Computed values

BaIrSbO6 (P312) was studied in HSE06, where its calculated energy band gap equals 1.65 eV.
Within r2SCAN, CaY2ZrAs4 (P2/m) is found to have a C11 of 154 GPa, a C12 of 39.7 GPa, a C13 of 52.8 GPa, a C22 of 149 GPa, a C23 of 52.5 GPa and a C33 of 137 GPa.
Ba2CdZnSb2F2 (P-4m2) was studied in r2SCAN+rVV10, where its effective mass of electrons in the (001) plane equals 0.13 m₀ and its conduction-band effective mass along c equals 4.2 m₀.
A missing O atom in delta′-strontium metasilicate (P2_1/c) (4e Wyckoff site, (x, y, z) = (0.4, 0.63, 0.55)) was studied in r2SCAN with HSE06 band edges (remark: further charges may be stable), where its emission bandwidth at 300 K for electron capture by a center of charge +1 equals 0.82 eV.
Within PBEsol, Cs5AgO2Te (P4/mmm) is found to have an elastic tensor component C33 of 39.77 GPa, an elastic tensor component C44 of 5.41 GPa, a Hill-averaged Poisson ratio of 0.328, a polycrystalline longitudinal sound velocity of 2.569 km s⁻¹, a S-wave velocity of the polycrystalline material of 1.301 km s⁻¹ and a θD^el of 129.6 K.
Holes in Y2ZnS4 (Fd-3m) was studied in r2SCAN + spin-orbit coupling (remark: The undoped crystal's own electrons and holes change the coefficient by 10 μV/K or more up to 10¹⁸ per cm³ at 900 K, and the second set's often at heavier doping and lower temperature too. Those values hang on the gap, and on giving electrons and holes the same relaxation time. r2SCAN usually makes a gap too narrow. HSE06 gives these bands a gap of 1.61 eV), where its S at carrier concentration 1e+18 cm⁻³ and T = 600 K equals 675 μV K⁻¹, its S at carrier concentration 1e+19 cm⁻³ and T = 600 K equals 477 μV K⁻¹, its S at carrier concentration 1e+20 cm⁻³ and T = 600 K equals 285 μV K⁻¹ and its S at carrier concentration 1e+21 cm⁻³ and T = 600 K equals 121 μV K⁻¹.
CuNi6S8 (R-3) was studied in HSE06, where its maximum magnitude of the atomic-sphere moment μ(Ni) equals 0.43 μB.
Li13Sn5 (P-3m1) was studied in r2SCAN, where its interband ε2 at 0.5 eV equals 19, its interband ε2 at 0.75 eV equals 12, its interband ε2 at 1 eV equals 13, its interband ε2 at 1.25 eV equals 14, its interband ε2 at 1.5 eV equals 12 and its interband ε2 at 2 eV equals 10.
Within HSE06, FrTaN2 (I-42d) is found to have a calculated energy band gap of 3.12 eV.
K3Cu2MgCl9 (P-3m1) was studied in r2SCAN, where its energy above the hull (EAH) equals 49 meV/atom, its atomization energy per atom equals 3.19 eV/atom and its mass density equals 2.81 g/cc.
Within r2SCAN, LiAgO (I4/mmm) is found to have an E_f of -1.12 eV/atom.
Within r2SCAN+rVV10, Sm3Au3Bi4 (I-43d) is found to have a lattice vibrational free energy at 50 K of 15 meV/atom, a lattice vibrational free energy at 100 K of 6 meV/atom, a lattice vibrational free energy at 200 K of -26 meV/atom, a lattice vibrational free energy at 298 K of -71 meV/atom, a lattice vibrational free energy at 600 K of -251 meV/atom and a lattice vibrational free energy at 1000 K of -551 meV/atom.
Within r2SCAN+rVV10 and r2SCAN, Al2BiAs (I-42d) (remark: signs depend on the cell's orientation) is found to have an e14 of 0.14 C m⁻² and an e36 of 0.16 C m⁻².
Y2Zr3Ga4 (P2_1/c) was studied in r2SCAN, where its electric field gradient Vzz at Y equals 3.37 ×10²¹ V/m² and its asymmetry parameter of the electric field gradient at Y equals 0.36.
A neutral missing Ru atom in hollandite BaRu6O12 (P4/n) (8g site at (0.08, 0.6, 0.25), under Ru-rich conditions) was studied in r2SCAN, where its formation enthalpy equals 1.88 eV.
Ni(ClO3)2 (nickel chlorate) (P2_1) (temperature: 300) was studied in HSE06 (remark: without scattering by spins), where its largest eigenvalue of the κl tensor at 300 K (HSE06 + BTE) equals 1.11 W/(m·K), its average isotopically pure lattice thermal conductivity at 300 K (BTE, HSE06) equals 0.84 W/(m·K), its lattice contribution to the a-axis thermal conductivity at 300 K (HSE06 + BTE) equals 1.05 W/(m·K), its HSE06-BTE κl ∥ b at 300 K equals 0.46 W/(m·K) and its HSE06 lattice thermal conductivity κ_lat in the c direction at 300 K from the phonon Boltzmann equation equals 1.01 W/(m·K).
Ag8Se6S (Pm-3) was studied in r2SCAN+rVV10, where its average Bader charge of Ag equals 0.34 e, its average Bader charge of Se equals -0.33 e and its average Bader charge of S equals -0.76 e.
Si4AsN3O2 (P1) (ordering with P1 symmetry, 46% of pairs unlike) was studied in HSE06, where its volume per atom equals 13.5 Å^3/atom.
Within r2SCAN, rhombohedral neodymium oxyfluoride (for T = 300 K) is found to have a cubic force at classical thermal amplitudes (% of harmonic) of 16, a four-phonon share of heat-carrying phonon scattering in per cent of 4 and a percent of lattice heat conduction due to interband phonon tunneling of 3.
Within r2SCAN, Cr2CoGe (F-43m) is found to have a shear elastic modulus of 60.1 GPa, an elastic modulus (E) of 156 GPa, a Poisson's ratio of 0.30, a mass density of 7.76 g/cc, a bulk modulus of 131 GPa and a universal elastic anisotropy index of 2.5.
Within r2SCAN with HSE06 band edges, a native O interstitial in Y3ScO6 (Ia-3) is found to have a zero-phonon line energy E_ZPL for capture of an electron by the defect with charge 0 of 3.39 eV.
V12MnSn3 (Pmmm) was studied in r2SCAN, where its density of states at the Fermi level equals 0.84 per eV per atom.
Mg2AlIn3O8 (R-3m) was studied in PBEsol, where its θD^el equals 508.6 K.
Within HSE06, the (11-20) surface of Mg2CdZnO4 (P3m1) (6.7 Å thin film) is found to have an E_vac − E_VBM of 6.43 eV.
Within r2SCAN and r2SCAN+rVV10, koettigite (Zn3(AsO4)2·8H2O) is found to have a highest polar LO phonon frequency of 3516 1/cm.
Within r2SCAN+U, cobalt metasilicate orthopyroxene (remark: without LO-TO splitting) is found to have a top zone-centre optical mode of 1110 1/cm.
Within r2SCAN, Ca2MgPd3Sn4 (P-4m2) is found to have a perceptual lightness L* of 80, an a* value of 4, a b* of 28 and a chroma C* of 28.
Ca2MgZn3 (R-3m) was studied in r2SCAN, where its unscreened Drude plasma frequency ħω_p equals 5.66 eV, its smallest eigenvalue of the unscreened plasma frequency tensor equals 5.34 eV, its energy of the lowest-lying plasmon equals 11.22 eV, its negative of the ratio of the real to the imaginary part of the permittivity at 633 nm equals 1.7, its absorptance averaged over the solar spectrum in the opaque limit equals 22 % and its daylight transmittance of a 10 nm film equals 39 %.
Within HSE06, Br at the S position in Ba3ThSe5S2 (Imm2) is found to have a transition level (1-/1+) above Ev of 1.01 eV and a transition level (1-/1+) below Ec of 1.47 eV.
Within r2SCAN+rVV10 with HSE06 band edges, a native Mg interstitial in Ba2MgAs2 (Cmc2_1) (remark: further charges may be stable) is found to have a transition level (0/2+) above Ev of 1.16 eV and a transition level (0/2+) below Ec of 0.30 eV.
UNI (P4/nmm) was studied in r2SCAN+rVV10, where its ε′(633 nm) equals 6.4 and its ε2 at 633 nm equals 3.3.
Within HSE06, Y2O2Te (yttrium oxytelluride) (I4/mmm) is found to have a magnetic moment per atom of 0.00 μ_B/atom.